Computed values

According to r2SCAN meta-GGA, Pb3ZnTi4O12 (R3) has a hole self-trapping energy of 0.36 eV and a depth of the hole polaron level of 1.08 eV.
According to r2SCAN+rVV10, Na7Mg8CdOF23 (No. 6) has a hole self-trapping energy of 1.65 eV and a depth of the hole polaron level of 3.29 eV.